Compound & Symmetry & Case & Method & Remark & Result \\
\hline
α-RuP4(001) surface & - & terminated by P over Ru, from the bulk band edges & r2SCAN & - & surface ionization potential (IP) 5.41 eV \\
VAg2KO4(100) surface & I-42m & 5.8 Å thick film & HSE06 & - & surface ionization potential (IP) 5.86 eV \\
Er3CuSnS7 & P63 & (10-10) surface, ending in S over S and Er, from the bulk band edges & r2SCAN & 4f levels left out & surface ionization potential (IP) 5.75 eV \\
Zn3MgTe4 & - & thin film exposing the (11-20) face, ~11 Å thick, outermost Te replaced by O & HISS & - & ionization potential (IP) 5.96 eV \\
Sr2MgB2O6(20-1) surface & C2/m & terminated by BO over Sr, from the bulk band edges & r2SCAN & - & surface ionization potential (IP) 6.01 eV \\
ullmannite-type IrSbSe(110) surface & - & terminated by Se over Ir2SbSe, from the bulk band edges & r2SCAN & - & surface ionization potential (IP) 5.32 eV \\
ScAlTeO6 & P-31c & (10-12) surface, ending in 2 O over 2 O and AlTe, from the bulk band edges & r2SCAN & - & surface ionization potential (IP) 8.03 eV \\
VSr2O4Cl(011) surface & Pbcm & terminated by O over Cl, from the bulk band edges & HSE06 & - & surface ionization potential (IP) 7.61 eV \\
ZnGeAsP(110) surface & I2_12_12_1 & terminated by ZnGeP2 over ZnGeAs2, from the bulk band edges & HSE06 & - & surface ionization potential (IP) 5.47 eV \\
Sr4SeS3 & C2/m & (31-1) surface, ending in Sr4SeS3 over Sr4SeS3, from the bulk band edges & HSE06 & - & surface ionization potential (IP) 5.09 eV \\
SnS2 & - & sheet & PBEsol & - & ionization potential (IP) 6.75 eV \\
Zn4CdO5(010) surface & Cmc2_1 & - & r2SCAN & - & surface ionization potential (IP) 5.79 eV \\